Simulation summary

| Crystal | Symmetry | System | experiment | Functional | Remark | Result |
|---|---|---|---|---|---|---|
| YMgSn2 | P4/mmm | - | - | r²SCAN | - | number of electrons in occupied 4d states per Y atom 2.5; occupied Y 4d band center relative to the Fermi level -2.49 eV; number of electrons in occupied 5s states per Sn atom 1.5; occupied Sn 5s band center relative to the Fermi level -7.51 eV; number of electrons in occupied 5p states per Sn atom 3.0; occupied Sn 5p band center relative to the Fermi level -2.86 eV |
| Co2N | P-31m | - | - | r²SCAN | - | Fermi-level density of states 0.90 per eV per atom |
| CoB | Pnma, no. 62 | sheared by +3% between the [001] and [010] axes | - | GGA-PBEsol | - | lowest optical-branch frequency at the BZ center (negative for an imaginary mode) 203.2 cm⁻¹ |
| Ag7Ga3 | C2/m, no. 12 | - | - | SevenNet-0 (machine-learned potential) | without LO-TO splitting | highest-frequency Γ mode without LO–TO splitting 144 cm⁻¹ |
| MgInAlSe4 | I-4 | at 300 K | - | r²SCAN+rVV10 | - | percentage ratio of third-order to harmonic forces under classical thermal sampling 19; percentage contribution of four-phonon processes to the scattering of heat-carrying phonons 9; coherence contribution to lattice thermal conductivity in percent 1 |
| K2HgSnSe4 | I-42m | - | - | r²SCAN | - | largest principal value of the r2SCAN BTE lattice thermal conductivity tensor at 300 K 1.15 W m-1 K-1 |
| Mg5Bi | Cmmm, no. 65 | - | - | r²SCAN | - | wavelength of the reflectance dip 670 nm; reflectance at the dip minimum 72 % |
| MnPdO4 | C2/m, no. 12 | - | - | r²SCAN+U+rVV10 | - | magnetic moment per atom 0.0 μB/atom |
| LiEu4B3N6 | Im-3m, no. 229 | - | - | r²SCAN | - | maximum nitrogen nuclear quadrupole resonance (NQR) frequency 0.242 MHz |
| MnVCl6 | P1, no. 1 | - | - | r²SCAN + SOC | - | net spin magnetization 0.38 T |
| LaScWO6 | P312, no. 149 | - | - | G0W0+BSE | doubtful | binding energy E_b of the lowest-energy direct exciton 0.971 eV; spectral position of the lowest-energy bright exciton 4.493 eV; refractive index at λ = 589 nm from the Bethe–Salpeter equation 2.201 |
| chalcopyrite AgInSe2 | - | - | formation enthalpy = -241.8 kJ/mol | HSE06+D3 | - | enthalpy of formation -0.5 eV atom⁻¹ |
| LiCa2NSe | P4/mmm, no. 123 | - | - | r²SCAN | - | cell volume per atom 18 Å³ per atom |
| Ba2SrSbO6 | Fm-3m, no. 225 | - | - | r²SCAN | - | intraband plasma frequency 1.44 eV; r.m.s. Fermi speed 1.50 ×10⁵ m/s; λ × ρ_0 38.0 ×10⁻¹⁶ Ω m²; current spin polarization -100 % |
| Ni3In2Se2 shandite | - | -2.25% equibiaxial strain in (11-20) | - | PET-OMAD-S (machine-learned potential) | - | lowest optical-branch frequency at the BZ center (negative for an imaginary mode) 80.18 cm⁻¹ |
| Sr4IrO6 | R-3c, no. 167 | - | - | r²SCAN | - | conduction-band effective mass parallel to the ab plane 4.1 m_e; electron effective mass along c 10 m_e |